Fe2Co3Ga (P2/m) was studied in MACE-MPA-0 (machine-learned potential), where its cell volume equals 70.74 Å³, its number of atoms in the cell equals 6 and its volume per atom equals 11.79 Å³.
Within GGA-PBEsol, δ-MoN (P6₃mc, #186) is found to have a unit cell volume of 157.1 Å³, a number of atoms in the cell of 16 and a volume per atom of 9.820 Å³.
Within r2SCAN+rVV10, barium magnesium copper antimonide (Ba₂MgCu₃Sb₄) (P4̄m2, #115) is found to have a unit cell volume (10 atoms) of 245.6 Å³.
Within r²SCAN, titanium tantalum carbide (TiTa₅C₄) (C2/m, #12) is found to have a volume of the unit cell of 252.8 Å³, a number of formula units Z of 2 and a volume per atom of 12.64 Å³.
yttrium lutetium tantalum oxide (YLu₂TaO₇) (Cmcm, #63) was studied in GAM, where its unit cell volume (44 atoms) equals 587.0 Å³ and its volume per atom equals 13.34 Å³.
SnPd2Cu (P4/mmm) was studied in r²SCAN, where its unit cell volume equals 61.39 Å³, its number of atoms in the cell equals 4 and its volume per atom equals 15.35 Å³.
V2WOs (Fm-3m) was studied in r²SCAN, where its cell volume (Z = 4) equals 222.7 Å³.
Within GGA-PBE, diamond cubic Si (Fd-3m) is found to have a cell volume (8 atoms) of 163.6 Å³.
Mg2AuAs (Fm-3m) was studied in optB88-vdW, where its cell volume equals 302.0 Å³ and its number of atoms in the cell equals 16.
Within r²SCAN, Cs₃Co₂Cl₇O₄ (Cmm2, #35) is found to have a unit-cell volume of 817.6 Å³ and a number of formula units Z of 2.
cubic perovskite NiKF₃ was studied in revPBE, where its unit-cell volume (5 atoms) equals 70.15 Å³.
NaIOF₂ (Cmcm, #63) was studied in r²SCAN, where its unit-cell volume (20 atoms) equals 351.4 Å³ and its volume per atom equals 17.57 Å³.
Within GGA-PBE, barium gadolinium gold selenide (BaGdAuSe₃) (Cmcm, #63) is found to have a conventional cell volume (Z = 4) of 662.4 Å³.
Within GGA-PBE, magnesium cadmium oxide (MgCd₄O₅) (R3m, #160) is found to have a volume of the unit cell (hexagonal axes) of 481.6 Å³ and a number of formula units Z of 3.
Within r²SCAN, half-Heusler CdLiP (F4̄3m, #216) is found to have a unit cell volume of 226.1 Å³ and a number of formula units Z of 4.
Within HSEsol, cesium titanium selenide (Cs₂TiSe₃) (Cmcm, #63) is found to have a unit-cell volume of 812.4 Å³, a number of formula units Z of 4 and a volume per atom of 33.85 Å³.
gold tin carbide (Au₇Sn₂C) (P4₂/mmc, #131) was studied in r²SCAN, where its unit cell volume equals 385.0 Å³, its number of formula units Z equals 2 and its volume per atom equals 19.25 Å³.
Within GGA-PBEsol, V4GaGe (P4/mmm) is found to have a unit-cell volume (Z = 1) of 80.07 Å³ and a volume per atom of 13.35 Å³.
Within MACE-MPA-0 (machine-learned potential), beryllium iridium zinc oxide (Be₂IrZnO₆) (R3̄, #148) is found to have a unit-cell volume (hexagonal axes) of 294.5 Å³, a number of formula units Z of 3 and a volume per atom of 9.816 Å³.
Within BEEF-vdW, neptunium palladium germanide (NpPd₂Ge₂) (I4/mmm, #139) is found to have a conventional cell volume (Z = 2) of 190.9 Å³.
tin aluminum nitride (Sn₃AlN) (Pm3̄m, #221) was studied in LAK, where its cell volume (Z = 1) equals 109.2 Å³ and its volume per atom equals 21.83 Å³.
TiP₂Se₃S₃ (P3̄, #147) was studied in r²SCAN, where its cell volume equals 468.9 Å³, its number of formula units Z equals 2 and its volume per atom equals 26.05 Å³.
gadolinium iridium boride (GdIr₄B) (P6/mmm, #191) was studied in r²SCAN, where its unit-cell volume (Z = 2) equals 185.5 Å³.
Within r²SCAN, Sc₆AlSn₂ intermetallic (P6̄2m, #189) is found to have a volume of the unit cell of 211.5 Å³ and a number of atoms in the cell of 9.
rubidium potassium zirconium oxide (RbKZrO₃) (C2/m, #12) was studied in r2SCAN+rVV10, where its conventional cell volume (24 atoms) equals 383.0 Å³.
nickel iridium telluride (Ni₂IrTe₆) (C2/m, #12) was studied in r2SCAN+rVV10, where its cell volume (Z = 2) equals 419.9 Å³.
Within GGA-PBEsol, YCu2BiO2Se2 (Cm) is found to have a volume of the unit cell (Z = 6) of 784.7 Å³ and a volume per atom of 16.35 Å³.
Within rev-vdW-DF2, silver cobalt chloride (AgCoCl₃) (Cmc2₁, #36) is found to have a cell volume V (Z = 4) of 466.3 Å³.
SiB₄O₅N₂ (Imm2, #44) was studied in r²SCAN, where its cell volume equals 175.4 Å³ and its number of formula units Z equals 2.
Within r²SCAN, Zr₅Sn intermetallic (P6̄2m, #189) is found to have a unit cell volume of 137.5 Å³, a number of formula units Z of 1 and a volume per atom of 22.92 Å³.
Within PET-OMAD-S (machine-learned potential), Sc2InC (R3m) is found to have a unit cell volume (hexagonal axes, 12 atoms) of 216.3 Å³ and a volume per atom of 18.03 Å³.
Th₂Co₂Sn intermetallic (Immm, #71) was studied in r²SCAN, where its unit cell volume equals 219.6 Å³, its number of formula units Z equals 2 and its volume per atom equals 21.96 Å³.